DFT results

crystal; symmetry; functional; total spin moment [μB per formula unit]
Cu5LaP3; Cmcm, #63; r²SCAN; 0.00